Simulation summary

With r2SCAN meta-GGA, we obtain for Au₂P₇ [No. 12] a formation energy of -0.09 eV/atom.

Calculations on Re₂Al [No. 139] with r2SCAN+rVV10 yield a spin polarisation of the current, negative for the minority spin of 0.0 %, a root-mean-square Fermi velocity of 5.33 10⁵ m/s, a lowest plasma frequency of any direction of 4.41 eV, a resistivity times mean free path of 11.9 10⁻¹⁶ Ω m², a resistivity times mean free path, along the best axis of 11.3 10⁻¹⁶ Ω m² and a resistivity times mean free path, along the worst axis of 13.6 10⁻¹⁶ Ω m².

Calculations on AlBN₂ [No. 156] with GW (G0W0 from PBE) yield a computed smallest direct gap of 6.477 eV.

With r2SCAN meta-GGA, we obtain for ZrCoGa [No. 189] a computed band gap of 0.00 eV.

With r2SCAN+U, we obtain for MnWICl₄ [No. 5] a density of 3.76 g/cm³.

With r2SCAN+rVV10, we obtain for Cs₂HgSnPo₄ [No. 125] a density of 7.20 g/cm³, an energy above competing phases of 6 meV/atom and a cohesive energy of 2.52 eV/atom.

With DFT (PBE), we obtain for Nd₂Zn₆Ge₃ [No. 189] a shear modulus of 50.5 GPa and a Young's modulus of 124 GPa.

Calculations on MgNiZn₈O₁₀ [No. 8] with r2SCAN meta-GGA yield a computed gap between filled and empty bands at the mesh's k-points, which can be wider than the band gap (0 if under 0.1 eV) of 0.00 eV.